First-principles data

Pd3TeSe5 in R3 | GGA-PBEsol | density of states within about 0.2 eV of the Fermi level 0.442 states/eV per atom